Computed values

Compound	Space group	Functional	Remark	E_f [eV atom⁻¹]
AuCu4Sn	F-43m	vdW-DF-cx	-	-0.01
BPTeSe3	#1	r2SCAN+rVV10	-	0.01
Eu2Zn2O2SeS	#156	DFT-r2SCAN	-	-2.02
BaVF6	R-3m	revTPSS	doubtful: it includes the strain energy of another functional's geometry	-3.25
Mo4C3	#160	PET-OMat-S (machine-learned potential)	-	-0.02
Bi2ScAlO6	#146	MS1	-	-2.27
Zn2In2S5	R3m	optB86b-vdW	-	-0.65
Sc2Zr	#63	DFT-r2SCAN	-	0.02
Y4Fe3IrSi4	P-4m2	DFT-r2SCAN	-	-0.67
CdSnO2	I-42d	DFT-PBEsol	-	-0.99
RbErP2O7	#14	DFT-r2SCAN	-	-2.93
L12 LuPd3	-	HSEsol	-	-1.05
Cs2RbMg12As9	#65	DFT-r2SCAN	-	-0.83
Ti6Ir5Pd	#12	DFT-r2SCAN	-	-0.88
Na4BrF3	Pm-3m	DFT-PBEsol	-	-2.24
B2 TiOs	#221	DFT-r2SCAN	-	-0.81
CaPd4Zn8	#139	DFT-r2SCAN	-	-0.45
Sc4SiTeSe2	#10	DFT-r2SCAN	-	-1.46
Ba3ZnO4	Pnma	r2SCAN+rVV10	-	-2.52
TiHf2NbC4	#160	DFT-HSE06	doubtful: it includes the strain energy of another functional's geometry	-0.95
W2OF8	C2/m	DFT (LDA)	doubtful: it includes the strain energy of another functional's geometry	-2.63
HgPt5Pd2	#139	DFT-r2SCAN	-	-0.01
Gd2Cr3S12	#2	DFT-r2SCAN	-	-1.02
Ni3Ge2S2	#166	DFT-r2SCAN	-	-0.25